First-principles data

With r2SCAN, we obtain for tetragonal Y₄ZrCu₅ (space group P4/mmm, no. 123) a distance to the convex hull of 39 meV atom⁻¹, an energy of cohesion of 4.35 eV atom⁻¹, a N(EF) of 0.65 per eV per atom, an unenhanced Sommerfeld coefficient γ of 15.4 mJ/(mol K²) and a density of 6.33 g/cm^3. With r2SCAN, we obtain for tetragonal CaAu₂Zn₂ (space group I4/mmm, no. 139) a distance to the convex hull of 62 meV atom⁻¹, an energy of cohesion of 2.86 eV atom⁻¹, a N(EF) of 0.32 per eV per atom, an unenhanced Sommerfeld coefficient γ of 3.80 mJ/(mol K²), a density of 9.33 g/cm^3 and an energy of formation including the spin-orbit interaction of -0.490 eV atom⁻¹. With r2SCAN, we obtain for cubic Sc₃SeS₃ (space group I4₁32, no. 214) a distance to the convex hull of 48 meV atom⁻¹, an energy of cohesion of 5.46 eV atom⁻¹, a N(EF) of 0.38 per eV per atom, an unenhanced Sommerfeld coefficient γ of 6.30 mJ/(mol K²) and a density of 3.48 g/cm^3. With r2SCAN, we obtain for rhombohedral LuCmN₂ (space group R3̄m, no. 166) a distance to the convex hull of 37 meV atom⁻¹, an energy of cohesion of 6.21 eV atom⁻¹, a N(EF) of 0.06 per eV per atom, an unenhanced Sommerfeld coefficient γ of 0.16 ×10⁻⁴ k_B/K per atom, a density of 12.79 g/cm^3 and a net magnetic moment of 7 μB per formula unit. Calculations on Rb4NaCe3Se8 (space group R-3m) with r²SCAN+rVV10 yield a distance to the convex hull of 16 meV atom⁻¹, an energy of cohesion of 4.22 eV atom⁻¹, a N(EF) of 0.93 per eV per atom, an unenhanced Sommerfeld coefficient γ of 34.9 mJ/(mol K²) and a density of 4.64 g/cm^3. Calculations on cubic LaAl₇ (space group Fm3̄m, no. 225) with r2SCAN yield a distance to the convex hull of 275 meV atom⁻¹, an energy of cohesion of 3.60 eV atom⁻¹, a N(EF) of 0.63 per eV per atom, an unenhanced Sommerfeld coefficient γ of 11.76 mJ/(mol K²) and a density of 3.54 g/cm^3. With r2SCAN, we obtain for tetragonal TiPd₅P (space group P4/mmm, no. 123) a distance to the convex hull of 0.0 meV atom⁻¹, an energy of cohesion of 4.70 eV atom⁻¹, a N(EF) of 0.49 per eV per atom, an unenhanced Sommerfeld coefficient γ of 8.05 mJ/(mol K²) and a density of 9.71 g/cm^3. With r2SCAN, we obtain for cubic ZrRhZn₄ (space group F4̄3m, no. 216) a distance to the convex hull of 62 meV atom⁻¹, an energy of cohesion of 3.21 eV atom⁻¹, a N(EF) of 1.00 per eV per atom, an unenhanced Sommerfeld coefficient γ of 14.22 mJ/(mol K²) and a density of 8.61 g/cm^3. With r2SCAN, we obtain for AgCu2O4 (space group P-1) a distance to the convex hull of 75 meV atom⁻¹, an energy of cohesion of 3.59 eV atom⁻¹, a N(EF) of 0.43 per eV per atom, an unenhanced Sommerfeld coefficient γ of 7.00 mJ/(mol K²) and a density of 5.74 g/cm^3. With r2SCAN, we obtain for tetragonal NaTcMnAs₂ (space group I4̄m2, no. 119) a distance to the convex hull of 122 meV atom⁻¹, an energy of cohesion of 3.66 eV atom⁻¹, a N(EF) of 0.38 per eV per atom, an unenhanced Sommerfeld coefficient γ of 4.45 mJ/(mol K²) and a density of 5.58 g/cm^3. With r²SCAN+rVV10, we obtain for orthorhombic Ba₂AgBi₃ (space group Pmm2, no. 25) a distance to the convex hull of 98 meV atom⁻¹, an energy of cohesion of 3.25 eV atom⁻¹, a N(EF) of 0.34 per eV per atom, an unenhanced Sommerfeld coefficient γ of 4.80 mJ/(mol K²), a density of 7.64 g/cm^3 and an energy of formation including the spin-orbit interaction of -0.703 eV atom⁻¹. Calculations on tetragonal Sc₂Mg₂PdPt₂Zn (space group P4̄m2, no. 115) with r2SCAN yield a distance to the convex hull of 35 meV atom⁻¹, an energy of cohesion of 4.43 eV atom⁻¹, a N(EF) of 0.49 per eV per atom, an unenhanced Sommerfeld coefficient γ of 9.28 mJ/(mol K²), a density of 8.64 g/cm^3 and an energy of formation including the spin-orbit interaction of -0.867 eV atom⁻¹. Calculations on BaLaS2 (space group R-3m) with r²SCAN+rVV10 yield a distance to the convex hull of 27 meV atom⁻¹, an energy of cohesion of 5.58 eV atom⁻¹, a N(EF) of 0.41 per eV per atom, an unenhanced Sommerfeld coefficient γ of 3.84 mJ/(mol K²) and a density of 4.99 g/cm^3. Calculations on trigonal Hf₆ON₂ (space group P3̄1m, no. 162) with r2SCAN yield a distance to the convex hull of 44 meV atom⁻¹, an energy of cohesion of 7.14 eV atom⁻¹, a N(EF) of 0.65 per eV per atom, an unenhanced Sommerfeld coefficient γ of 13.68 mJ/(mol K²), a density of 13.46 g/cm^3 and an energy of formation including the spin-orbit interaction of -1.517 eV atom⁻¹. With r²SCAN+rVV10, we obtain for monoclinic Rb₂CePa₂Te₆ (space group C2/m, no. 12) a distance to the convex hull of 36 meV atom⁻¹, an energy of cohesion of 4.45 eV atom⁻¹, a N(EF) of 0.48 per eV per atom, an unenhanced Sommerfeld coefficient γ of 12.4 mJ/(mol K²), a density of 5.59 g/cm^3 and an energy of formation including the spin-orbit interaction of -1.278 eV atom⁻¹. Calculations on orthorhombic LaY₁₄Mg (space group Amm2, no. 38) with r2SCAN yield a distance to the convex hull of 78 meV atom⁻¹, an energy of cohesion of 3.90 eV atom⁻¹, a N(EF) of 0.96 per eV per atom, an unenhanced Sommerfeld coefficient γ of 36.3 mJ/(mol K²) and a density of 4.41 g/cm^3.